Simulation summary

compound  space group  method  result
Co  I-43m  DFT (LDA)  conventional cell volume (58 atoms) 591.9 Å³
Cs2Au2Hg  Cm, #8  DFT (r2SCAN)  conventional cell volume (Z = 2) 403.5 Å³
SnPt2Se6  P-31m, #162  rev-vdW-DF2  conventional cell volume 215.5 Å³; number of atoms in the cell 9
pyrite-type osmium diselenide  -  r²SCAN+D4  conventional cell volume (Z = 4) 215.8 Å³
RbTlPuCl6  Cc  r²SCAN+U  conventional cell volume (36 atoms) 1113 Å³
In2AlGaTe4  P1  DFT (r2SCAN)  conventional cell volume (8 atoms) 261.6 Å³
In2GaAlN4  I-4, #82  PBE+D3  conventional cell volume 213.1 Å³; number of formula units Z 2
Lu2SbBi  R-3m, #166  PET-MAD-S 1.6 (machine-learned potential)  conventional cell volume (hexagonal axes) 340.6 Å³; number of formula units Z 3
Pd7Ag5  Pmm2  DFT (r2SCAN)  conventional cell volume (12 atoms) 189.5 Å³
RuAg4  R-3m, #166  DFT (r2SCAN)  conventional cell volume (hexagonal axes, 15 atoms) 247.3 Å³; volume per atom 16.49 Å³
RhPt  P4/mmm, #123  MACE-MPA-0 (machine-learned potential)  conventional cell volume (2 atoms) 29.70 Å³
Sr2Au2PSb  Amm2  DFT (r2SCAN)  conventional cell volume 310.3 Å³; number of atoms in the cell 12